Computed values

Compound; Space group; System; Method; Mean lattice thermal conductivity at 200 K by the Boltzmann equation in r2SCAN [W/(m K)]; Lattice thermal conductivity in its worst direction at 200 K by the Boltzmann equation in r2SCAN [W/(m K)]; Ratio of the best direction's lattice thermal conductivity to the worst's at 200 K by the Boltzmann equation in r2SCAN; Mean width of the phonons, as a share of their frequency, at 200 K by the Boltzmann equation in r2SCAN [%]; Share of the lattice thermal conductivity that is tunnelling between modes at 200 K by the Boltzmann equation in r2SCAN [%]
cesium lead triiodide; No. 63; temperature: 200; Boltzmann equation in r2SCAN+rVV10; 0.68; 0.43; 1.93; 3.9; 15